First-principles data

At the PBEsol level, Au4AgIn [C2/m] shows a unit cell volume of 210.5 Å³ and a number of formula units Z of 2. At the r2SCAN+rVV10 level, Ce2SeCl2F2 [R-3m, #166] shows a unit cell volume (hexagonal axes, 21 atoms) of 462.6 Å³. At the PET-OMAD-S (machine-learned potential) level, Zr2ScPt3Zn3 [Amm2] shows a unit cell volume (18 atoms) of 304.4 Å³. According to r²SCAN, CaSc17B36 [R-3m] has a unit cell volume (hexagonal axes, 162 atoms) of 1646 Å³.